Crystal	Symmetry	Method	Total magnetic moment per atom [μB/atom]
tetragonal SnCuLaTe	P4/nmm, no. 129	DFT-PBEsol	0.00
hexagonal Ca₃BN₃	P6₃/m, no. 176	hybrid DFT (HSE06)	0.00